With r²SCAN, we obtain for AlIn₂GaSe₄ in #23 a unit cell volume of 418.7 Å³ and a number of formula units Z of 2.
Calculations on rock-salt rubidium fluoride in #225 with r2SCAN0 yield a volume of the conventional unit cell (8 atoms) of 176.8 Å³ and a volume per atom of 22.10 Å³.
Calculations on Ba₇Sr₆Hg(O₂)₁₄ in #2 with r²SCAN yield a volume of the unit cell of 662.3 Å³ and a number of formula units Z of 1.
With r²SCAN, we obtain for YTi2Ru3 in P4/mmm a unit-cell volume of 96.45 Å³ and a number of atoms in the cell of 6.
With r²SCAN, we obtain for hafnium(IV) nitride (Hf₃N₄) in #166 a unit cell volume (hexagonal axes) of 283.5 Å³ and a number of formula units Z of 3.
Calculations on Ni₅AuSn₂ in #38 with PBEsol yield a unit cell volume (16 atoms) of 214.6 Å³ and a volume per atom of 13.41 Å³.
With PBE, we obtain for HfSnSi₂O₈ in #1 a volume of the conventional unit cell (12 atoms) of 239.8 Å³.
With PET-MAD-S 1.6 (machine-learned potential), we obtain for Rb2SnI6 in Fm-3m a volume of the unit cell (36 atoms) of 1561 Å³.
With PET-MAD-S 1.6 (machine-learned potential), we obtain for MgPbPAs in #160 a cell volume V (hexagonal axes) of 335.3 Å³ and a number of formula units Z of 3.
Calculations on YLuO₃ in #148 with HSE06 yield a unit cell volume (hexagonal axes) of 422.8 Å³ and a number of atoms in the cell of 30.
Calculations on Fe₂Pt₃Ni₂ in #8 with PET-OMat-S (machine-learned potential) yield a conventional cell volume (Z = 2) of 187.7 Å³.
Calculations on SnGeS4 in Cmmm with SevenNet-0 (machine-learned potential) yield a unit-cell volume (12 atoms) of 282.0 Å³ and a volume per atom of 23.50 Å³.
With r2SCAN+U, we obtain for calcium magnesium pyrophosphate (CaMgP₂O₇) in #2 a unit cell volume of 252.3 Å³ and a number of atoms in the cell of 22.
Calculations on FeCoNi in #107 with PET-OMat-S (machine-learned potential) yield a unit-cell volume of 66.70 Å³ and a number of atoms in the cell of 6.
With OFR2, we obtain for Tl₂Hg₃S₄ in #15 a unit cell volume (Z = 4) of 923.0 Å³ and a volume per atom of 25.64 Å³.
Calculations on VCr₂Mn in #139 with PBEsol yield a conventional cell volume of 180.7 Å³, a number of atoms in the cell of 16 and a volume per atom of 11.30 Å³.